[r2SCAN] tetragonal Li4RhH4F in I4/m: atomic volume = 10.2 A^3/atom
[r²SCAN+rVV10 with HSE06 band edges] rhombohedral lithium hexachloroniobate in R-3, Dy_Li (remark: further charges may be stable; The perfect crystal gains by a distortion that a defect or a carrier set off in another calculation, so it is probably unstable at 0 K, and these numbers are for the undistorted form): emission bandwidth at room temperature for hole capture by a center of charge +1 = 0.41 eV